{"formula": "ordered Ba0.6Sr0.4TiO3", "sg": "C2/m, no. 12", "xc": "DFT-PBE", "cell volume V (50 atoms) [Å³]": 634.0}
{"formula": "HfH2S2", "sg": "C2/m", "xc": "BEEF-vdW", "cell volume V [Å³]": 205.9, "number of formula units Z": 2}
{"formula": "LaZnGa", "sg": "Imm2, no. 44", "xc": "PET-OMat-S (machine-learned potential)", "unit cell volume [Å³]": 274.0, "number of formula units Z": 4}
{"formula": "Mg2PN3", "sg": "Cmc21", "xc": "PET-MAD-S 1.6+D3(BJ) (machine-learned potential)", "volume of the conventional unit cell (Z = 4) [Å³]": 255.4}
{"formula": "SrNd2O4", "sg": "Pnma, no. 62", "xc": "DFT-r2SCAN", "unit-cell volume [Å³]": 445.8, "number of atoms in the cell": 28}
{"formula": "Sc3GaN4", "sg": "Pm-3m", "xc": "r2SCAN+rVV10", "volume of the unit cell [Å³]": 87.36, "number of formula units Z": 1, "volume per atom [Å³]": 10.92}
{"formula": "ordered Zr0.5Ti0.25Hf0.25N", "sg": "P3m1, no. 156", "xc": "DFT-PBEsol", "unit cell volume (8 atoms) [Å³]": 88.77}
{"formula": "CaCuRuSi2", "sg": "I-4m2", "xc": "r2SCAN-L", "unit cell volume [Å³]": 164.2, "number of formula units Z": 2}
{"formula": "B2Al4N5As", "sg": "P3m1, no. 156", "xc": "DFT-HSE06", "unit cell volume (12 atoms) [Å³]": 126.6}
{"formula": "TaV2WTe8", "sg": "Imm2, no. 44", "xc": "r2SCAN+rVV10", "unit cell volume (24 atoms) [Å³]": 630.9}
{"formula": "stannite-type Cu2HgGeS4", "xc": "DFT-HSE06", "cell volume [Å³]": 322.9, "number of formula units Z": 2, "volume per atom [Å³]": 20.18}
{"formula": "HfNb2O7", "sg": "I4mm, no. 107", "xc": "r2SCAN+rVV10", "conventional cell volume (20 atoms) [Å³]": 255.4, "volume per atom [Å³]": 12.77}
{"formula": "Ni2SSe2", "sg": "R-3m, no. 166", "xc": "DFT (LDA)", "volume of the conventional unit cell (hexagonal axes, 15 atoms) [Å³]": 228.9}
{"formula": "Ce4B3C5", "sg": "Pmm2, no. 25", "xc": "DFT-PBEsol", "volume of the conventional unit cell [Å³]": 153.7, "number of atoms in the cell": 12}
{"formula": "W2MoSe6", "sg": "P-6m2, no. 187", "xc": "PET-MAD-S 1.6+D3(BJ) (machine-learned potential)", "unit-cell volume (Z = 1) [Å³]": 190.9}
{"formula": "ScZn2", "sg": "P-3m1, no. 164", "xc": "DFT-r2SCAN", "volume of the conventional unit cell (6 atoms) [Å³]": 100.5, "volume per atom [Å³]": 16.75}